Q: What does r²SCAN give for TiPtSi in Pnma, no. 62?
A: The plasma frequency is 1.10 eV, the rms Fermi velocity is 2.28 ×10⁵ m/s, the resistivity times mean free path is 97.7 ×10⁻¹⁶ Ω m², the lowest plasma frequency is 0.92 eV, the highest plasma frequency is 1.24 eV and the resistivity times mean free path along best axis is 78.7 ×10⁻¹⁶ Ω m².

Task: estimate the r²SCAN result for La8Au2Ga in C2/m, no. 12.
Answer: states at the Fermi level per eV per atom of its element (La 5d) 0.83, states at the Fermi level per eV per atom of its element (La 4f) 0.11, states at the Fermi level per eV per atom of its element (Au 5d) 0.061, states at the Fermi level per eV per atom of its element (Ga 4s) 0.035 and states at the Fermi level per eV per atom of its element (Ga 4p) 0.41

Task: estimate the r2SCAN with HSE06 band edges result for the N_As defect in Ti2RhIrAs2 in Pm, no. 6 (1b position, fractional coordinates 0.12, 0.5, 0.88).
Answer: emission width at 300 K (hole capture at charge -1) 0.36 eV

Task: estimate the sX-LDA result for Lu3O in R-3c.
Answer: density of states within about 0.2 eV of the Fermi level 0.845 states/eV per atom

Task: estimate the r²SCAN result for Ag5F4Br in I4/m.
Answer: energy of formation -1.03 eV/atom

Task: estimate the r2SCAN with HSE06 band edges result for the N_O defect in beta-YDS in C2/m, no. 12 (growth environment most conducive to this defect, lattice site 2c (0, 0, 0.5)).
Answer: formation energy with Fermi level at valence band top (charge 0) 2.18 eV and formation energy with Fermi level at valence band top (charge -1) 5.00 eV

Q: What does r²SCAN give for Ga3Ge in P4/mmm, no. 123?
A: The absorption of a small sphere in water (400 to 700 nm) is 2.8 μm²/μm³ and the absorption of a small sphere in water (700 to 1350 nm) is 0.65 μm²/μm³.

Q: What does r²SCAN give for V6RhAl in Pm-3, no. 200?
A: The shear modulus is 91.7 GPa, the Young's modulus is 239 GPa, the Poisson ratio is 0.30, the density is 6.72 g/cm³, the hydrostatic bulk modulus is 204 GPa and the universal anisotropy index is 0.17.

Q: What does r²SCAN give for Hf4MnPd15 in P4/mmm, no. 123?
A: The field gradient Vzz (Mn) is 0.49 ×10²¹ V/m², the field gradient's asymmetry (Mn) is 0.00, the quadrupole coupling size (Mn) is 3.95 MHz and the highest NQR line (Mn) is 1.18 MHz.

Task: estimate the r²SCAN result for Er2CrS4 in Pca2_1, no. 29 (remark: 4f levels left out).
Answer: calculated least direct gap 0.29 eV

Task: estimate the r2SCAN+U result for Ca2HfVO6 in P2_1/c, no. 14 (remark: without LO-TO splitting).
Answer: top optical phonon 803 cm-1

Q: What does HSE06 give for MnGe4S5 in I4, no. 79 ((001)-layered antiferromagnetic order)?
A: The calculated band gap is 1.00 eV.